Simulation summary

Calculations on Bi1 In1 O8 Ta2 (P2/c) with r2SCAN yield a cell volume (24 atoms) of 305.3 Å³.

Calculations on As2 In3 P1 (P3m1) with GFN1-xTB (tight binding) yield a cell volume (12 atoms) of 330.5 Å³ and a volume per atom of 27.54 Å³.

Calculations on α-LiAlO2 (R-3m) with PBEsol yield a cell volume (hexagonal axes) of 96.77 Å³ and a number of formula units Z of 3.

Calculations on MoNi3Al2 (P4/mmm) with BEEF-vdW yield a cell volume (6 atoms) of 75.18 Å³.

With r2SCAN, we obtain for As1 Mg4 N6 P1 (Cm) a cell volume (24 atoms) of 272.3 Å³.

Calculations on wurtzite CdSe (P63mc) with PBE yield a cell volume (4 atoms) of 120.9 Å³ and a volume per atom of 30.23 Å³.

With PBEsol, we obtain for Br7 Cl2 Cs3 Mg3 (C2/m) a cell volume of 923.1 Å³ and a number of atoms in the cell of 30.

Calculations on O2 S1 Y2 (P6_3/mmc) with r2SCAN yield a cell volume of 165.2 Å³ and a number of formula units Z of 2.

Calculations on Cs2AgSbCl6 double perovskite (Fm-3m) with optB88-vdW yield a cell volume of 1245 Å³ and a number of formula units Z of 4.

With PBE+D3(BJ), we obtain for Mo1 S6 Te2 W3 (Pm) a cell volume of 231.3 Å³ and a number of formula units Z of 1.

With r2SCAN, we obtain for Ge2 Mo3 (I4/m) a cell volume of 2416 Å³ and a number of atoms in the cell of 160.

Calculations on Pt2CoNi (I-4m2) with PET-OMat-S (machine-learned potential) yield a cell volume of 107.3 Å³ and a number of formula units Z of 2.

Calculations on Ge2 V1 (P6_222) with HSE06 yield a cell volume (Z = 3) of 127.6 Å³.

Calculations on Al2 Ga1 In1 O6 (Cm) with MACE-MPA-0 (machine-learned potential) yield a cell volume (20 atoms) of 223.2 Å³.

With PBEsol, we obtain for B11 TiAu (P4/nmm) a cell volume of 65.61 Å³ and a number of formula units Z of 2.

Calculations on B1 Ga1 O4 Sn1 (P1) with r2SCAN+rVV10 yield a cell volume of 97.30 Å³, a number of formula units Z of 1 and a volume per atom of 13.90 Å³.

Calculations on Na2 O13 Ti6 (C2/m) with PBEsol yield a cell volume of 508.6 Å³, a number of atoms in the cell of 42 and a volume per atom of 12.11 Å³.

Calculations on In1 S6 Sc3 (R3) with r2SCAN+rVV10 yield a cell volume (hexagonal axes, 30 atoms) of 637.8 Å³ and a volume per atom of 21.26 Å³.

Calculations on alpha-cristobalite SiO2 with rigid-ion Morse (force field) yield a cell volume (12 atoms) of 159.4 Å³ and a volume per atom of 13.28 Å³.

Calculations on RbBaHgSb (P4/nmm) with r2SCAN yield a cell volume of 314.3 Å³, a number of formula units Z of 2 and a volume per atom of 39.29 Å³.

Calculations on WPtCuZn (F-43m) with PBEsol yield a cell volume (16 atoms) of 225.0 Å³ and a volume per atom of 14.06 Å³.

With WC, we obtain for As2 K1 (Fd-3m) a cell volume (Z = 8) of 560.7 Å³.

Calculations on Be1 Cd1 Hg1 Te3 (Cm) with rSCAN yield a cell volume (Z = 2) of 367.3 Å³.

Calculations on Nb1 O4 Zr1 (Pc) with MACE-MPA-0 (machine-learned potential) yield a cell volume of 140.6 Å³ and a number of atoms in the cell of 12.

Calculations on TiO2 (anatase) with CHGNet 0.3.0 (machine-learned potential) yield a cell volume (Z = 4) of 140.6 Å³.

With PET-OMAD-S (machine-learned potential), we obtain for VGaSe2 (R-3m) a cell volume (hexagonal axes, 12 atoms) of 236.8 Å³.

Calculations on LaSiP (Cmcm) with r2SCAN yield a cell volume of 278.9 Å³ and a number of atoms in the cell of 12.

With SevenNet-l3i5 (machine-learned potential), we obtain for Ag1 Ba1 Pb1 (Cmcm) a cell volume (Z = 4) of 417.0 Å³.

Calculations on Ca1 Ge2 Rh2 (P4/nmm) with r2SCAN yield a cell volume (10 atoms) of 178.2 Å³.

With PET-MAD-S 1.6 (machine-learned potential), we obtain for Ge2 Si2 Sn1 (Imm2) a cell volume of 479.6 Å³, a number of formula units Z of 4 and a volume per atom of 23.98 Å³.

With PBE, we obtain for Al1 Pb1 Zr4 (P-6m2) a cell volume of 133.3 Å³ and a number of atoms in the cell of 6.

With PET-OMat-S (machine-learned potential), we obtain for K1 O6 Sc1 Ti2 (P4/mmm) a cell volume of 115.7 Å³ and a number of formula units Z of 1.